First-principles data

When In₂Se₅ (C2/m) is calculated with r²SCAN+rVV10 shifted to the HSE06 gap, the refractive index at 589 nm (at 61° from a) is 2.94, the refractive index at 589 nm (at 28° from c) is 4.00 and the refractive index at 589 nm (along b) is 4.71.
When Rb₃CeTb₂S₆ (C2/m) is calculated with r²SCAN+rVV10, the net moment without the 4f moments of Tb is 1 μB per formula unit and the magnetisation without the 4f moments of Tb is 0.035 T.
We ran DFT-r2SCAN on SrZnIn (P6̄m2) and found that its wavelength (dip in reflectance) is 430 nm and its reflectance (dip in reflectance) is 34 %.
When Ag₃Fe(AsO₄)₂ (C2/m) is calculated with r²SCAN+U, the distance to the next valence band of its spin is 0.00 eV.
We ran DFT-r2SCAN on CoIrGaAl (P4mm) and found that its states at the Fermi level per eV per atom of its element (Co 3d) is 0.40, its states at the Fermi level per eV per atom of its element (Ir 5d) is 0.23, its states at the Fermi level per eV per atom of its element (Ga 4s) is 0.014, its states at the Fermi level per eV per atom of its element (Ga 4p) is 0.11 and its states at the Fermi level per eV per atom of its element (Al 3p) is 0.10.
We ran DFT-r2SCAN on a (1 1 2)-oriented surface of TiWAl₆ (P4/mmm) and found that its work function is 4.38 eV.
When modified-fluorite ruthenium dioxide is calculated with DFT-r2SCAN, the energy of formation is -1.13 eV per atom. Experiment gives RuO2 (tetragonal, P42/mnm) a formation enthalpy of -305 kJ/mol (298 K).
We ran MS0 on Ga₅AlSb₅As (P3m1) and found that its energy of formation is -0.19 eV per atom.
We ran DFT-HSE06 on a (112̄0)-oriented surface of KMnSbI₆ (P312) (t_film = 15.1 Å) and found that its surface ionization energy is 6.70 eV.
When YVFe₄ (F4̄3m) is calculated with DFT-r2SCAN, the states at the Fermi level is 0.71 per eV per atom.
We ran DFT-r2SCAN on Rh₄Cu (I4/m) and found that its energy of formation is 0.03 eV per atom.
When a (011̄2)-oriented surface of CoCu (R3̄m) is calculated with DFT-r2SCAN, the work function is 4.84 eV.
When C₁₇H₁₀N₄O₅ (C2/c) is calculated with r²SCAN+rVV10, the electrons per atom (filled shells, C 2p) is 2.5, the band centre from the valence band top (filled shells, C 2p) is -5.25 eV, the electrons per atom (filled shells, H 1s) is 0.6, the band centre from the valence band top (filled shells, H 1s) is -6.55 eV, the electrons per atom (filled shells, O 2p) is 4.6 and the band centre from the valence band top (filled shells, O 2p) is -3.95 eV.
We ran DFT-r2SCAN on beta-beryllium chloride and found that its electron density of states mass is 1.0 m_e, its effective density of conduction states at 300 K is 2.5e+19 per cm³, its distance to the next conduction band is 0.31 eV, its hole mass is 8.7 m_e, its hole density of states mass is 11 m_e and its effective density of valence states at 300 K is 9.6e+20 per cm³.
We ran DFT-HSE06 on TiPt4Cu (F-43m) (on the lattice of TiCo4Cu) and found that its density of states within about 0.2 eV of the Fermi level is 0.356 states/eV per atom.
When a (101̄4)-oriented surface of Th₂CN (R3̄m) is calculated with DFT-r2SCAN, the work function is 1.69 eV.